DFT results

[DFT (r2SCAN)] NaPt3B (P6/mmm): Tc with μ* = 0.10 = 0.00 K, Tc with μ* = 0.16 = 0.00 K
[hybrid DFT (HSE06)] FrGaHP₃O₁₀ (C2, No. 5): computed band-gap energy = 6.76 eV
[r²SCAN+rVV10 with HSE06 band edges] CsSmSiS₄ (P2₁2₁2₁, No. 19), antisite cesium on the samarium sublattice (Cs_Sm), in the growth environment that most promotes this defect: midgap formation energy = 1.17 eV
[r²SCAN+rVV10] CaCuScTe₃ (P2₁/m, No. 11): E_hull = 10 meV atom⁻¹, E_coh per atom = 4.26 eV per atom, density ρ = 5.47 g/cm3, ΔH_f (incl. SOC) = -1.240 eV per atom
[r²SCAN + SOC] BaSrYNbO₆ (P-1, No. 2), n-type carriers: Seebeck coefficient S at T = 300 K and doping concentration 1e+18 cm⁻³ = -626 μV/K, Seebeck coefficient S at T = 300 K and doping concentration 1e+19 cm⁻³ = -429 μV/K, Seebeck coefficient S at T = 300 K and doping concentration 1e+20 cm⁻³ = -238 μV/K, Seebeck coefficient S at T = 300 K and doping concentration 1e+21 cm⁻³ = -87 μV/K
[CHGNet 0.3.0 (machine-learned potential)] Sr₆AsN (C2/m, No. 12), -3% uniaxial deformation along [100]: cell volume per atom = 40.4 Å³/atom
[hybrid DFT (HSE06)] calcium hafnium sulfide (CaHfS₃) (Pnma, No. 62): computed smallest valence-to-conduction band separation at the same k-point = 2.32 eV, computed E_gap with SO coupling = 2.27 eV
[hybrid DFT (HSE06)] Rb3TeO3F3 (R3): computed band-gap energy = 4.67 eV